Simulation summary

Q: What does PET-OMat-S (machine-learned potential) give for LiCdBi [F-43m, No. 216]?
A: The conventional cell volume is 334.9 Å³, the number of atoms in the cell is 12 and the volume per atom is 27.91 Å³.

Task: estimate the HSE06+D3 result for tantalum dioxybromide (TaO2Br) [Cmcm, No. 63].
Answer: unit cell volume 266.9 Å³, number of formula units Z 4 and volume per atom 16.68 Å³

Task: estimate the r²SCAN+D4 result for CNCl3 [P212121].
Answer: unit cell volume 467.0 Å³ and number of atoms in the cell 20

Q: What does r²SCAN+rVV10 give for SiSSe [Ima2, No. 46]?
A: The unit-cell volume is 316.0 Å³ and the number of atoms in the cell is 12.

Q: What does LDA give for CaSnSe2 [P4/mmm, No. 123]?
A: The cell volume (4 atoms) is 100.4 Å³ and the volume per atom is 25.09 Å³.

Task: estimate the r²SCAN result for YMnGe [P4/nmm].
Answer: unit cell volume 120.2 Å³, number of formula units Z 2 and volume per atom 20.03 Å³

Task: estimate the PET-OMAD-S (machine-learned potential) result for Mg4Au3Ga [R-3m].
Answer: conventional cell volume (hexagonal axes) 419.0 Å³ and number of formula units Z 3

Task: estimate the optB88-vdW result for SrPbCu2O2S2 [P3m1].
Answer: volume of the conventional unit cell (Z = 1) 148.2 Å³

Q: What does r²SCAN+U give for YV2O5 [P2_1/c, No. 14]?
A: The unit cell volume (Z = 4) is 363.5 Å³ and the volume per atom is 11.36 Å³.

Q: What does HSEsol give for MnIr3 [P6_3/mmc, No. 194] (remark: not the ground state)?
A: The conventional cell volume (Z = 2) is 110.0 Å³ and the volume per atom is 13.75 Å³.

Q: What does MACE-MPA-0 (machine-learned potential) give for Nb4Co3Ir [I4/mmm]?
A: The unit cell volume (16 atoms) is 236.0 Å³.

Task: estimate the GGA-PBEsol result for Mg3Pd6AgAu2 [C2/m].
Answer: cell volume V 372.0 Å³ and number of formula units Z 2

Task: estimate the r²SCAN result for EuAlF5 [Immm, No. 71].
Answer: cell volume (Z = 2) 210.0 Å³

Task: estimate the PET-OMat-S (machine-learned potential) result for BeHg3STe3 [Amm2, No. 38].
Answer: cell volume (Z = 2) 486.7 Å³ and volume per atom 30.42 Å³

Q: What does AM05 give for B19 TiPd?
A: The volume of the conventional unit cell (Z = 2) is 60.21 Å³.

Task: estimate the r²SCAN result for CaCu4Au [P-6m2, No. 187].
Answer: unit cell volume (Z = 1) 95.40 Å³ and volume per atom 15.90 Å³